We ran r²SCAN+U+rVV10 on Rb3AgMn2Br8 (space group P-3m1) and found that its me* (∥ ab) is 0.45 m_0 and its me*[001] is 0.56 m_0.
We ran r²SCAN on Sc2ZrCu4Ge4 (space group Immm) and found that its electronic DOS at the Fermi energy is 0.27 per eV per atom.
When CoTa2Se6 (space group P-1) is calculated with r²SCAN+rVV10, the elastic modulus c45 is -2.4 GPa, the elastic modulus c46 is 1.1 GPa and the elastic modulus c56 is -5.1 GPa.
When layered LiVO2 (space group R-3m) is calculated with r²SCAN+U, the spin moment per V atom is 1.48 μB.
When holes in the valence band of AgCuZnSiTe4 (space group I-4) is calculated with r²SCAN + SOC (remark: The undoped crystal's own electrons and holes change the coefficient by 10 μV/K or more up to 10¹⁹ per cm³ at 600 K and up to 10¹⁹ at 900 K, and the second set's often at heavier doping and lower temperature too. Those values, of which some even have their sign reversed, hang on the gap, and on giving electrons and holes the same relaxation time. r2SCAN usually makes a gap too narrow. HSE06 gives these bands a gap of 0.79 eV), the (PF/τ)_max (300 K, abs(S) ≥ 100 μV/K) is 5.1 ×10¹⁰ W/(m K² s) and the (PF/τ)_max (600 K, abs(S) ≥ 100 μV/K) is 19 ×10¹⁰ W/(m K² s).
We ran r²SCAN on antiperovskite Mn3RhN (space group Pm-3m) and found that its logarithmic volume derivative of the magnetic moment is 0.77 and its bulk modulus is 156 GPa.
We ran r²SCAN on Pt4AgB (space group C2/c) and found that its EFG tensor eigenvalue Vzz for Ag is 2.55 ×10²¹ V/m², its Ag-site field-gradient asymmetry parameter is 0.50, its EFG tensor eigenvalue Vzz for B is 0.17 ×10²¹ V/m², its B-site field-gradient asymmetry parameter is 0.94, its absolute value of the nuclear quadrupole coupling constant of boron is 0.164 MHz and its highest NQR transition frequency for B is 0.093 MHz.
We ran r²SCAN+rVV10 and r²SCAN on defect chalcopyrite CdIn2Te4 and found that its peak electromechanical coupling k² of the shear thickness mode is 1.3 %, its highest e31,f under substrate clamping is 0.18 C/m² and its maximum harvesting FOM (e31,f)²/(ε_0ε_r) is 0.31 GPa.